According to PET-OMAD-S (machine-learned potential), Pd3MgIn2 in P-3m1 has a bulk modulus K of 119 GPa. At the HSE06 with spin–orbit coupling level, the Ge/Si1−xGex (x = 0.375) interface (substrate: Ge(001)) shows a conduction band offset ΔEc (positive if lower in the first layer) of -0.459 eV, a valence band offset ΔEv (positive if lower in the second layer) of 0.346 eV, a calculated band gap of the first layer of 0.716 eV and a calculated band gap of the second layer of 0.602 eV. At the DFT-HSE06 level, a randomly mixed alloy of GaP1−xAsx (x = 0.375) in P63mc shows a calculated Eg (with SOC) of 1.81 eV. At the DFT-r2SCAN level, 2-MnP4 in P-1 shows a wavenumber of the lowest-lying optical phonon at the Brillouin zone centre (negative if imaginary) of 173.1 cm-1. In the lab, SnO2 (P42/mnm) shows a Grüneisen parameter of 0.88. In the lab, SnO2 (phase not stated) shows a linear thermal expansion coefficient of 4 10⁻⁶/K (approximate, below 300 C). According to DFT-r2SCAN, SnO2 in Pbcn has an average linear thermal expansivity at room temperature of 4.0 ppm/°C, a mean αL (300–1000 K) of 5.3 ppm/°C, a direction-averaged linear thermal expansivity at room temperature from a full quasi-harmonic calculation of 4.1 ppm/°C, a Grüneisen parameter γ at room temperature of 0.90, an isochoric temperature derivative of pressure at room temperature of 2.3 MPa/K and a ZPE-induced relative change in equilibrium volume of 0.62 % of volume. At the DFT-r2SCAN level, HfTi2Rh3 in P4/mmm shows an EFG tensor eigenvalue Vzz for Hf of -16.0 ×10²¹ V/m², an asymmetry parameter η of the Hf EFG tensor of 0.00, a magnitude of CQ(Hf) of 1303 MHz, a highest nuclear quadrupole resonance frequency of hafnium of 279 MHz, an EFG tensor eigenvalue Vzz for Ti of 0.93 ×10²¹ V/m² and an asymmetry parameter η of the Ti EFG tensor of 0.00. At the r2SCAN with spin–orbit coupling level, CrHfN2 in I41/amd shows a spin magnetization μ₀M of 0.80 T. According to DFT-r2SCAN, ScNb3Sn2C2 in P3m1 has an interband ε2 at 3 eV of 15 and an interband ε2 at 5 eV of 12. At the DFT-r2SCAN level, Ni3Pt2Al4 in C2/m shows a ratio of absorption cross-section to particle volume for a small sphere suspended in water at wavelengths of 400 to 700 nm of 20 μm²/μm³ and a ratio of absorption cross-section to particle volume for a small sphere suspended in water at wavelengths of 700 to 1350 nm of 6.2 μm²/μm³. According to r2SCAN+rVV10, V2AlC(0001) on a MnTiO3(0001) substrate (remark: this method failed a lab check: work of separation) has a work of separation W_sep of 2.82 J/m^2. At the r2SCAN+rVV10 level, Li2SeBr6 in P-31m shows an electron effective mass in the ab plane of 1.2 m_e and a me* along c of 0.80 m_e. According to GW (G0W0@r2SCAN), La2TiO5 in Pnma has a calculated electronic band gap of 5.66 eV. At the MS0 level, MgLu2Zn in Fm-3m shows a density of states within about 0.2 eV of the Fermi energy of 0.853 states/eV per atom and a mean carrier speed at the Fermi energy of 3.313 10⁵ m/s. According to r2SCAN+rVV10, C15H14N2 in Fdd2 has an electron effective mass along the a axis of 12 m_e, a me* along c of 15 m_e and an electron effective mass along [010] of 21 m_e. At the r2SCAN with spin–orbit coupling level, n-type carriers in Ba2GeTe2Se2 in P21/m (remark: The undoped crystal's own electrons and holes change the coefficient by 10 μV/K or more up to 10¹⁸ per cm³ at 900 K, and the second set's often at heavier doping and lower temperature too. Those values hang on the gap, and on giving electrons and holes the same relaxation time. r2SCAN usually makes a gap too narrow. HSE06 gives these bands a gap of 1.42 eV) shows a maximum S²σ/τ at room temperature of 8.8 ×10¹⁰ W/(m K² s), a maximum S²σ/τ at 600 K of 17 ×10¹⁰ W/(m K² s) and a maximum S²σ/τ at 900 K of 25 ×10¹⁰ W/(m K² s). According to r2SCAN+U, FeBrO2 in P2/c (remark: has imaginary modes; may be too low, without LO-TO splitting) has a highest lattice vibrational frequency of 576 cm-1. At the r2SCAN+U level, CsAgFeF6 in Pnma shows a Weiss constant θ of -196 K. According to DFT-r2SCAN, Ta2V3Si in P63/mmc has a density of states at the Fermi level of 0.90 per eV per atom. According to PBE0, an O–O defect pair (O_{N}–O_{N}) in BN in F-43m has an Eb (O_{N}⁺¹ + O_{N}⁺¹ ⇌ (O_{N}-O_{N})⁺², positive means attraction) of -0.75 eV and an Eb (O_{N}⁻¹ + O_{N}⁺¹ ⇌ (O_{N}-O_{N})⁰, positive means attraction) of 2.05 eV. At the DFT-r2SCAN level, Ba3Zn3In8 in Immm shows a CIELAB lightness L* of 84, a CIE 1976 a* coordinate of 1, a color parameter b* of 1 and a CIELAB chroma C* of 1. At the DFT-r2SCAN level, GaSc2N3 in Amm2 (lattice fixed to that of GaAl2N3) shows a calculated electronic band gap of 1.46 eV. At the DFT-r2SCAN level, NaLa2PaO6 in R3 shows a distance to the convex hull of 93 meV/atom, a cohesive energy of 6.69 eV atom⁻¹, a density ρ of 6.35 g/cm^3 and a ΔHf (incl. SOC) of -3.471 eV atom⁻¹. According to DFT-r2SCAN, ScCo2SiC in Cmcm has a cell volume per atom of 11.9 Å³ per atom. According to DFT-r2SCAN, NiCu3 in R-3m has a Weiss constant θ of 83 K.